First-principles data

Calculations on Sc2TeO6 in P42/mnm, #136 (temperature: 300) with r2SCAN yield a lattice thermal conductivity along c at 300 K by the Boltzmann equation in r2SCAN of 18.71 W/(m K).
Calculations on Ga2In5Au12 in C2/m, #12 with r2SCAN yield a mean Bader basin volume (Au) of 21.6 Å³, a mean Bader basin volume (In) of 17.6 Å³ and a mean Bader basin volume (Ga) of 12.1 Å³.
Calculations on BiPd4Sr2As3 in P-4m2, #115 with r2SCAN yield a unscreened plasma energy of free electrons of 3.83 eV, a least unscreened plasma energy over polarisations of 3.00 eV, a lowest plasmon of 13.06 eV, a plasmonic quality −ε1/ε2 at 633 nm of 0.92, a sunlight absorbed by an opaque piece of 40 % and a daylight through a 10 nm film of 55 %.
With r2SCAN+rVV10, we obtain for HgCuKS2 in P2/c, #13 a distance to the next valence band of 0.37 eV.
With r2SCAN, we obtain for MgAs2O6 in P-31m, #162 a distance to the next valence band of 0.07 eV.
With r2SCAN, we obtain for Ti3Rh in Cmcm a plasma frequency of 2.88 eV, a rms Fermi velocity of 2.75 ×10⁵ m/s, a resistivity times mean free path of 18.7 ×10⁻¹⁶ Ω m², a lowest plasma frequency of 2.76 eV, a highest plasma frequency of 3.11 eV and a resistivity times mean free path along best axis of 15.1 ×10⁻¹⁶ Ω m².
With r2SCAN, we obtain for NiNbSrAs2 in I-4m2, #119 a field gradient Vzz (Sr) of -3.34 ×10²¹ V/m², a field gradient's asymmetry (Sr) of 0.00, a quadrupole coupling size (Sr) of 24.6 MHz, a highest NQR line (Sr) of 4.10 MHz, a field gradient Vzz (Nb) of 3.03 ×10²¹ V/m² and a field gradient's asymmetry (Nb) of 0.00.
Calculations on Sn2Ba4O in P21/m, #11 with HSE06 with spin–orbit coupling yield a undoped Seebeck coefficient with scattering by density of states (300 K) of 3 μV/K, a undoped Seebeck coefficient with scattering by density of states (600 K) of 32 μV/K and a undoped Seebeck coefficient with scattering by density of states (900 K) of 36 μV/K.